HSE gives Fr3Co2F7 in I4/mmm a theoretical minimum direct energy gap of 5.14 eV and a theoretical SOC-corrected band gap of 5.12 eV.
r2SCAN+rVV10 gives NaPbIn2Br5 in Cmc21 a theoretical minimum direct energy gap of 2.19 eV and a theoretical SOC-corrected band gap of 1.73 eV.
GW (G0W0@r2SCAN) predicts that As2O5 (arsenic(V) oxide) in P212121 has a theoretical minimum direct energy gap of 4.71 eV, a QP weight at the VBM of 0.78, a quasiparticle weight at the conduction band minimum of 0.82, a theoretical SOC-corrected band gap of 4.71 eV and a theoretical min. direct gap (incl. SOC) of 4.71 eV.
HSE predicts that Na3CaCe2S6 in C2/m has a theoretical minimum direct energy gap of 0.32 eV.